Simulation summary

[BLYP] BrCs3I2 in #164: unit-cell volume = 356.4 Å³, number of formula units Z = 1, volume per atom = 59.40 Å³
[r²SCAN] LaSrTlZn in #216: unit cell volume (Z = 4) = 484.0 Å³
[r²SCAN] AgTe2Y in #156: cell volume V = 127.4 Å³, number of formula units Z = 1
[GGA-PBEsol] Al4Cu3 in #166: volume of the unit cell (hexagonal axes, Z = 3) = 288.3 Å³, volume per atom = 13.73 Å³
[r²SCAN] Zn3S2Se in P3m1: conventional cell volume = 123.4 Å³, number of formula units Z = 1
[HSE] Cd6SeS3Te2 in C2: conventional cell volume = 698.5 Å³, number of formula units Z = 2
[r²SCAN] CaBe2(PO4)2 in P21/c: cell volume V = 568.9 Å³, number of formula units Z = 4
[GGA-PBEsol] C-type Lu2O7Si2: conventional cell volume = 276.4 Å³, number of formula units Z = 2, volume per atom = 12.56 Å³
[r²SCAN] L10 FePt in #123: unit cell volume (Z = 1) = 27.80 Å³
[vdW-DF-cx] β-HgS: cell volume (8 atoms) = 208.6 Å³
[HSE] As2KMg4P in #123: conventional cell volume (Z = 1) = 198.3 Å³
[GGA-PBEsol] Co2Nb3PdSi3 in #156: unit cell volume (9 atoms) = 140.3 Å³
[PET-OMat-S (machine-learned potential)] Ag2As2S3Te3 in #8: cell volume = 549.8 Å³, number of atoms in the cell = 20
[PET-OMat-S (machine-learned potential)] LiMnO2 in #70: cell volume = 619.1 Å³, number of formula units Z = 16
[r²SCAN] Ba3Na2Pd in #65: cell volume V (Z = 2) = 573.8 Å³
[r²SCAN] C4OsSc3 in #71: cell volume = 184.5 Å³, number of formula units Z = 2, volume per atom = 11.53 Å³
[r²SCAN] AuInPd2 in #123: volume of the unit cell = 66.44 Å³, number of atoms in the cell = 4
[r²SCAN] FeIr7O48Sr24 in #2: cell volume V = 1122 Å³, number of atoms in the cell = 80, volume per atom = 14.02 Å³
[rev-vdW-DF2] Cr in #229: volume of the unit cell = 22.45 Å³, number of atoms in the cell = 2, volume per atom = 11.22 Å³
[r²SCAN] SrMg2BiSb in Cmcm: cell volume V = 605.3 Å³, number of formula units Z = 4
[r²SCAN] CaLaMgNbO6 in #8: volume of the unit cell (20 atoms) = 246.2 Å³
[GGA-PBEsol] Al2O6ScY in #146: cell volume (hexagonal axes) = 317.2 Å³, number of formula units Z = 3
[r²SCAN] Ca2HfO4 in #55: cell volume V = 183.0 Å³, number of formula units Z = 2
[LDA] AlGaTi2 in #123: unit cell volume = 59.79 Å³, number of atoms in the cell = 4
[r2SCAN+rVV10] BrPd2S3 in #12: unit cell volume (24 atoms) = 494.6 Å³
[PET-MAD (a learned potential that was trained on r2SCAN), at its own relaxed structure and not DFT's] Zn2SiO4 in R-3: volume of the unit cell (hexagonal axes) = 1564 Å³, number of formula units Z = 18
[PBE+D3] As5Ga4In2N in #8: unit cell volume (Z = 2) = 549.4 Å³, volume per atom = 22.89 Å³
[r2SCANh] Ag16BiGa15Te8S24 in P1: volume of the unit cell = 1525 Å³, number of formula units Z = 1, volume per atom = 23.83 Å³
[PET-MAD-S 1.6 (machine-learned potential)] BiCuLi2 in #63: unit cell volume (16 atoms) = 319.0 Å³
[TM] LaO6SbTa in #149: cell volume = 130.4 Å³, number of formula units Z = 1
[PET-MAD-S 1.6 (machine-learned potential)] AsGaSZn in #160: cell volume (hexagonal axes) = 256.5 Å³, number of formula units Z = 3
[GGA-PBEsol] CaF6InV in #149: unit cell volume = 155.3 Å³, number of formula units Z = 1